Simulation summary

compound & space group & theory & E$_{hull}$ [meV per atom] & crystal binding energy relative to isolated atoms [eV/atom] & theoretical density [g/cm^3] & ΔE$_{f}$ with SOC [eV/atom] \\
\hline
C$_{39}$H$_{32}$CuIOP$_{2}$ & P1 & r2SCAN+rVV10 & 171 & 5.16 & 1.63 & -0.019 \\